hexagonal yttrium cobalt boride YCo3B2 (P6/mmm, #191) by r2SCAN -> total magnetic moment 0.00 μB per formula unit
tetragonal Ag2TcI2Cl4 (I4/mmm, #139) by r²SCAN+rVV10 -> total magnetic moment 3.08 μB per formula unit
trigonal LaMnSbO6 (P312, #149) by r²SCAN+U -> total magnetic moment 0.00 μB per formula unit
tetragonal cesium tetrabromopalladate(II) (Cs2PdBr4) (P4/mmm, #123) by HSEsol -> total magnetic moment 0.00 μB per formula unit
orthorhombic GeB2O4 (Ama2, #40) by r2SCAN -> total magnetic moment 0.00 μB per formula unit
monoclinic VSnS3Se (P2_1/m, #11) by r2SCAN (remark: another spin order may be lower) -> total magnetic moment 1.07 μB per formula unit
rhombohedral Ta3Fe8Pt intermetallic (R3m, #160) by r2SCAN -> total magnetic moment 16.53 μB per formula unit
tetragonal vanadium niobium oxide VNbO4 (P-4m2, #115) by HSE03 (remark: another spin order may be lower) -> total magnetic moment 2.00 μB per formula unit
orthorhombic nickel oxide Ni3O4 (Imma, #74) by r²SCAN+U+rVV10 -> total magnetic moment 0.00 μB per formula unit
Fe6PtPd (Fm-3m) by LDA (remark: another spin order may be lower) -> total magnetic moment 15.06 μB per formula unit
hexagonal lutetium ruthenium telluride Lu6RuTe2 (P-62m, #189) by PBE -> total magnetic moment 0.00 μB per formula unit
orthorhombic sodium zinc sulfide Na2ZnS2 (Ibam, #72) by HSE06 -> total magnetic moment 0.00 μB per formula unit